Calculated properties

Crystal; Symmetry; Case; Functional; Remark; Result
Pd5AgAs; P4/mmm, tetragonal; -; DFT-r2SCAN; -; "4p-projected electron count per As site in the occupied bands 3.3; barycentre of the filled part of the As 4p band referenced to the Fermi energy -5.09 eV"
Th3Cd2C; P4132; (310) surface; DFT-r2SCAN; -; vacuum work function 3.22 eV
Pt2AuBi4; Fd-3m, cubic; -; r2SCAN+rVV10; -; "interband contribution to ε_2 at 3 eV 13; interband contribution to ε_2 at 5 eV 6.0"
Ca4Ag2Zn; R-3m, rhombohedral; -; DFT-r2SCAN; -; "principal component of the electric field gradient at the silver site 1.38 ×10²¹ V/m²; η of the EFG at Ag 0.00; principal component of the electric field gradient at the zinc site 1.40 ×10²¹ V/m²; η of the EFG at Zn 0.00; magnitude of C_Q(Zn) 4.12 MHz; highest ν_NQR(Zn) 1.24 MHz"
Ce2CoRu; Pmmn, orthorhombic; -; DFT-r2SCAN; -; "L* (CIELAB colour) 77; colour parameter a* 5; colour coordinate b* 5; CIELAB chroma 7"
InSnSb; P63mc, hexagonal; -; r2SCAN+rVV10; -; "hyperbolic bandwidth 0.00 eV; avg. Im ε_inter for λ from 800 to 2500 nm 53"
C11H15N3O2; C2/c; -; r2SCAN+rVV10; -; "2p-projected electron count per C site in the occupied bands 2.7; barycentre of the filled part of the C 2p band referenced to the valence band edge E_v -5.70 eV; 1s-projected electron count per H site in the occupied bands 0.7; barycentre of the filled part of the H 1s band referenced to the valence band edge E_v -5.63 eV; 2p-projected electron count per O site in the occupied bands 4.6; barycentre of the filled part of the O 2p band referenced to the valence band edge E_v -3.68 eV"
SiGe (100) covered by VRh3; -; -; r2SCAN with HSE06 band edges; this method failed its lab check; "Schottky barrier to the conduction band 0.78 eV; Schottky barrier to the valence band 0.25 eV"